Calculated properties

With LDA, we obtain for Mg2Zn2Br3Cl5 (space group P1) a unit cell volume (12 atoms) of 266.3 Å³. With PBEsol, we obtain for trigonal ReFeCo intermetallic (space group P3m1) a unit cell volume of 36.33 Å³, a number of formula units Z of 1 and a volume per atom of 12.11 Å³. Calculations on trigonal HfPdNiAl intermetallic (space group P-3m1) with r²SCAN yield a unit cell volume (8 atoms) of 124.4 Å³. With r2SCAN+rVV10, we obtain for triclinic C3H3KN10O2 (space group P-1) a unit cell volume of 418.4 Å³ and a number of formula units Z of 2. Calculations on MgZnO2 (space group Pna21) with r²SCAN yield a unit cell volume of 189.0 Å³ and a number of atoms in the cell of 16. Calculations on CaNiIn2 (space group Cmcm) with MACE-MPA-0 (machine-learned potential) yield a unit cell volume of 350.1 Å³, a number of atoms in the cell of 16 and a volume per atom of 21.88 Å³. With PBE, we obtain for zinc telluride (ZnTe) a unit cell volume of 237.3 Å³ and a number of atoms in the cell of 8. With MACE-MPA-0 (machine-learned potential), we obtain for monoclinic Au3In2Sb (gold indium antimonide) (space group C2/m) a unit cell volume of 269.3 Å³ and a number of formula units Z of 2. With PBEsol, we obtain for tetragonal CrMn2Co intermetallic (space group P4/mmm) (remark: doubtful) a unit cell volume of 44.92 Å³, a number of atoms in the cell of 4 and a volume per atom of 11.23 Å³. Calculations on monoclinic Cd5ZnS4Te2 (space group Cm) with HSE06 yield a unit cell volume of 661.1 Å³ and a number of atoms in the cell of 24. Calculations on orthorhombic CoNi4Si10 (cobalt nickel silicide) (space group Immm) with PBEsol yield a unit cell volume (Z = 2) of 385.4 Å³. Calculations on triclinic C10H18Cl4CoN2O2 (space group P-1) with r2SCAN+rVV10 yield a unit cell volume (74 atoms) of 775.5 Å³ and a volume per atom of 10.48 Å³. Calculations on CdHgZn2S4 (space group P3m1) with r²SCAN yield a unit cell volume (8 atoms) of 180.2 Å³. With OFR2, we obtain for CsCl-type VMn a unit cell volume of 23.02 Å³, a number of formula units Z of 1 and a volume per atom of 11.51 Å³. With PBEsol, we obtain for trigonal Ga3AlSb4 (gallium aluminum antimonide) (space group P3m1) a unit cell volume of 229.3 Å³ and a number of formula units Z of 1. With PET-OMat-S (machine-learned potential), we obtain for Li3Bi (space group P63/mmc) a unit cell volume (Z = 2) of 169.9 Å³ and a volume per atom of 21.23 Å³. With PET-MAD-S 1.6 (machine-learned potential), we obtain for rhombohedral magnesium germanium nitride (MgGeN2) (space group R-3m) a unit cell volume (hexagonal axes) of 165.3 Å³, a number of atoms in the cell of 12 and a volume per atom of 13.77 Å³. With PBEsol, we obtain for tetragonal Ce2InO2 (cerium indium oxide) (space group I4/mmm) a unit cell volume of 200.9 Å³ and a number of formula units Z of 2. With HSE06, we obtain for hexagonal Nb2IrAl3 intermetallic (space group P63/mmc) a unit cell volume of 183.9 Å³ and a number of atoms in the cell of 12. With r2SCAN+rVV10, we obtain for trigonal KNaCu6S4 (potassium sodium copper sulfide) (space group P-3m1) a unit cell volume of 254.5 Å³ and a number of atoms in the cell of 12. With PBEsol, we obtain for orthorhombic SrCaIr4Ge4 (strontium calcium iridium germanide) (space group Cmmm) a unit cell volume of 362.3 Å³ and a number of formula units Z of 2. With PBEsol, we obtain for YGaN2 (space group P2/m) a unit cell volume of 144.2 Å³ and a number of formula units Z of 3. Calculations on orthorhombic Ga3AlPAs3 (space group Pmm2) with PBEsol yield a unit cell volume of 176.5 Å³ and a number of atoms in the cell of 8. Calculations on tetragonal PtCuAl2 intermetallic (space group I-4m2) with MS-PBEl yield a unit cell volume (Z = 2) of 109.6 Å³.